alpha-cadmium monouranate by r2SCAN shifted to the HSE06 gap → ordinary refractive index at 589 nm 2.51, index of refraction along c at a wavelength of 589 nm 2.48
Sr7SiN6 (space group Pbcn, #60) by r2SCAN shifted to the HSE06 gap → RI at 589 nm (along a) 2.56, n (E ∥ b, λ = 589 nm) 2.54, index of refraction along c at a wavelength of 589 nm 2.56